Simulation summary

| crystal | symmetry | theory | result |
|---|---|---|---|
| CsK2AlO3 | C2/m | r2SCAN | Cs-site V$_{zz}$ 4.04 ×10²¹ V/m²; Cs quadrupolar asymmetry parameter η$_Q$ 0.93; magnitude of the Cs quadrupole coupling constant 0.335 MHz; highest NQR transition frequency for Cs 0.065 MHz; Al-site V$_{zz}$ 2.90 ×10²¹ V/m²; Al quadrupolar asymmetry parameter η$_Q$ 0.04 |
| LaCu$_6$Al$_6$ | Immm, #71 | r2SCAN | La-site V$_{zz}$ -2.87 ×10²¹ V/m²; La quadrupolar asymmetry parameter η$_Q$ 0.81; magnitude of the La quadrupole coupling constant 14.3 MHz; highest NQR transition frequency for La 2.85 MHz |
| Co$_2$Rh$_3$Pt$_2$ | Cmmm, #65 | r2SCAN | Co-site V$_{zz}$ 3.69 ×10²¹ V/m²; Co quadrupolar asymmetry parameter η$_Q$ 0.04; magnitude of the Co quadrupole coupling constant 37.5 MHz; highest NQR transition frequency for Co 8.04 MHz |
| SiCl$_2$ | Pnma, #62 | r²SCAN+rVV10 | Si-site V$_{zz}$ -4.63 ×10²¹ V/m²; Si quadrupolar asymmetry parameter η$_Q$ 0.72 |
| KMgAsI$_6$ | P312, #149 | r²SCAN+rVV10 | I-site V$_{zz}$ 41.6 ×10²¹ V/m²; I quadrupolar asymmetry parameter η$_Q$ 0.66; magnitude of the I quadrupole coupling constant 693 MHz; highest NQR transition frequency for I 194 MHz |
| ZrTa$_3$Ru$_4$ | Pmmm, #47 | r2SCAN | Zr-site V$_{zz}$ -3.55 ×10²¹ V/m²; Zr quadrupolar asymmetry parameter η$_Q$ 0.79; magnitude of the Zr quadrupole coupling constant 15.1 MHz; highest NQR transition frequency for Zr 4.14 MHz |
| Ti$_2$CuIn | I4/mmm, #139 | r2SCAN | Cu-site V$_{zz}$ -0.23 ×10²¹ V/m²; Cu quadrupolar asymmetry parameter η$_Q$ 0.00; magnitude of the Cu quadrupole coupling constant 1.24 MHz; highest NQR transition frequency for Cu 0.619 MHz; In-site V$_{zz}$ 0.83 ×10²¹ V/m²; In quadrupolar asymmetry parameter η$_Q$ 0.00 |
| AgNiSe$_2$ | R-3m, #166 | r2SCAN | Ag-site V$_{zz}$ -1.59 ×10²¹ V/m²; Ag quadrupolar asymmetry parameter η$_Q$ 0.00; Ni-site V$_{zz}$ 0.94 ×10²¹ V/m²; Ni quadrupolar asymmetry parameter η$_Q$ 0.00; magnitude of the Ni quadrupole coupling constant 3.69 MHz; highest NQR transition frequency for Ni 1.85 MHz |
| Sc$_4$Ru$_2$PtIn | R-3m, #166 | r2SCAN | Ru-site V$_{zz}$ -1.59 ×10²¹ V/m²; Ru quadrupolar asymmetry parameter η$_Q$ 0.00; magnitude of the Ru quadrupole coupling constant 17.6 MHz; highest NQR transition frequency for Ru 5.29 MHz; In-site V$_{zz}$ -1.49 ×10²¹ V/m²; In quadrupolar asymmetry parameter η$_Q$ 0.00 |
| TaRhZn | P6$_3$/mmc, #194 | r2SCAN | Zn-site V$_{zz}$ 3.21 ×10²¹ V/m²; Zn quadrupolar asymmetry parameter η$_Q$ 0.00; magnitude of the Zn quadrupole coupling constant 9.48 MHz; highest NQR transition frequency for Zn 2.84 MHz |
| Zn$_5$In | Cmmm, #65 | r2SCAN | In-site V$_{zz}$ 0.95 ×10²¹ V/m²; In quadrupolar asymmetry parameter η$_Q$ 0.32; magnitude of the In quadrupole coupling constant 17.8 MHz; highest NQR transition frequency for In 2.94 MHz |
| Ti$_2$PdIn | P2$_1$/m, #11 | r2SCAN | Pd-site V$_{zz}$ -2.89 ×10²¹ V/m²; Pd quadrupolar asymmetry parameter η$_Q$ 0.88; magnitude of the Pd quadrupole coupling constant 46.2 MHz; highest NQR transition frequency for Pd 12.5 MHz; In-site V$_{zz}$ 8.38 ×10²¹ V/m²; In quadrupolar asymmetry parameter η$_Q$ 0.47 |